Simulation summary

1. Zn$_2$PdRh in P4/mmm: r2SCAN plasma frequency 5.64 eV, RMS Fermi velocity 8.60 ×10⁵ m/s, figure of merit ρ$_{0λ}$ 14.7 ×10⁻¹⁶ Ω m², smallest principal plasma frequency 5.36 eV, ħω_p (max) 5.78 eV, product of resistivity and electron mean free path along the most favourable axis 13.9 ×10⁻¹⁶ Ω m²